Simulation summary

- monoclinic LiCa6Ni5N6 [#10]: DFT-r2SCAN cell volume V (18 atoms) 266.8 Å³
- Li3Sb [Immm]: BLYP volume of the conventional unit cell (8 atoms) 145.2 Å³
- monoclinic Sb4S2TeSeCl4 [#8]: rev-vdW-DF2 (remark: doubtful: it relaxed to a cell whose proportions differ from the given one's by over 8%) unit cell volume (24 atoms) 673.3 Å³, volume per atom 28.05 Å³
- LaTa7N2 [P4/mmm]: DFT-r2SCAN unit cell volume 177.5 Å³, number of formula units Z 1